## PbHg3S3Te (No. 160)
HSE06 results
calculated energy gap: 0.51 eV

## (110) chalcopyrite GaAlAs2 surface, d_slab = 10.0 Å
r2SCAN results
calculated energy gap: 1.13 eV

## rock-salt strontium monosulfide (No. 225)
LDA results
calculated energy gap: 2.30 eV
lab value: band gap = 4.1 eV (298 K)

## Cu2HgAl2S5 (No. 1), Cm ordered phase, 68% dissimilar pairs
HSE06 results
calculated energy gap: 1.69 eV

## Ti2NbMoSi4 (No. 25)
HLE17 results
calculated energy gap: 0.00 eV

## Sc2NAs (No. 166)
HSE06 results
calculated energy gap: 0.00 eV

## palladium monoselenide (PdSe) (No. 135), structure from r2SCAN relaxation
G₀W₀@r2SCAN results
calculated energy gap: 0.70 eV
lab value: PdSe (B34, P42/m): band gap = 0.2 eV (polycrystal, thermal gap, n-type)

## Y4BCl6 (No. 55)
HSE06 results
calculated energy gap: 0.00 eV

## Cu2TaO4 (No. 91)
r2SCAN results
calculated energy gap: 0.00 eV

## Co2Mn3O8 (No. 31)
HSE06 results
calculated energy gap: 2.37 eV

## Ru2CuAl3 (P4/mmm)
r2SCAN+SOC results
calculated energy gap: 0.00 eV

## MgV3O8 (No. 14)
HSE06 results
calculated energy gap: 2.94 eV